Compound, Space group, Functional, Unit cell volume (12 atoms) [Å³]
TiTaC2, "P2/m, #10", PET-OMAD-S (machine-learned potential), 125.1